Simulation summary

Task: estimate the r²SCAN result for Sr₂Mn₂CuP₂N (Immm).
Answer: magnetic moment 0.00 μB per formula unit

Task: estimate the r2SCAN+U result for Fe₂P₂O₇ (P2₁/c).
Answer: M_tot 0.00 μB per formula unit

Task: estimate the r2SCAN+rVV10 result for CaY₂Se₄ (Fd3̄m).
Answer: total magnetic moment 0.00 μB/formula unit

Q: What does r²SCAN give for MnH2 (I4/mmm) (remark: not the ground state)?
A: The magnetic moment per formula unit is 0.00 μB.